orthorhombic SrMgSn intermetallic in Pnma, No. 62 by HSE06+SOC → S (undoped, 300 K) -21 uV/K, S (undoped, 600 K) -43 uV/K, S (undoped, 900 K) -49 uV/K
hexagonal ScHf intermetallic in P6̄m2, No. 187 by r2SCAN meta-GGA (remark: the magnetic order is undecided) → largest local moment 0.11 μ_B, magnetization 0.05 T, Fermi-level spin polarization magnitude 1 %, E(lowest non-FM order) − E(FM) 2 meV per magnetic atom